At the PBEsol level, Ni3Pd3Ga2 intermetallic [Pmmm] shows a longitudinal speed of sound in a polycrystal of 5.213 km/s, a transverse speed of sound in a polycrystal of 2.516 km/s and an elastic Debye temperature of 360.4 K.